Calculated properties

trigonal Mo₃Au₂N₂ in P3̄m1, No. 164 | r2SCAN | formation energy: -0.21 eV/atom
Hf2TiAl in Fm-3m | LDA (remark: doubtful) | formation energy: -0.10 eV/atom
orthorhombic Y₂Co₂NiB₆ in Cmmm, No. 65 | r2SCAN | formation energy: -0.56 eV/atom
monoclinic NpAsTe in P2₁/m, No. 11 | r²SCAN+rVV10 | formation energy: -1.14 eV/atom
tetragonal Sr₂Ca₂Zn in I4/mmm, No. 139 | r2SCAN | formation energy: -0.07 eV/atom
tetragonal ScAsTe in P4/nmm, No. 129 | MACE-MPA-0 (machine-learned potential) | formation energy: -0.98 eV/atom
LiPa8S17 in C2/m | r2SCAN | formation energy: -1.90 eV/atom
tetragonal Ba₂Pt₄In₃Ge in P4̄m2, No. 115 | r2SCAN | formation energy: -0.77 eV/atom
orthorhombic Sc₂Cu₃ in Fdd2, No. 43 | r2SCAN | formation energy: -0.20 eV/atom
rhombohedral Sr₇Ti₂Ta₄O₂₁ in R32, No. 155, no spin | r2SCAN | formation energy: -3.36 eV/atom
Bi2O3 in Pbcn | r2SCAN | formation energy: -1.28 eV/atom; vs measured: Bi2O3 (P21/c): formation enthalpy = -138 kcal/mol, or -1.2 eV/atom (298 K)
Zr2TiCo3Cu6 in Cmcm | MS-PBEl (remark: doubtful: it includes the strain energy of another functional's geometry) | formation energy: -0.15 eV/atom
triclinic PtTiF₄ in P1̄, No. 2 | r²SCAN+U | formation energy: -2.90 eV/atom
monoclinic Ge₂Br₃F in C2/m, No. 12 | r²SCAN+rVV10 | formation energy: -0.91 eV/atom
rhombohedral SrY₂Al₉ in R3̄m, No. 166 | r2SCAN | formation energy: -0.37 eV/atom
monoclinic Sr₂ThAg₂S₅ in C2/m, No. 12 | MACE-MPA-0 (machine-learned potential) | formation energy: -1.48 eV/atom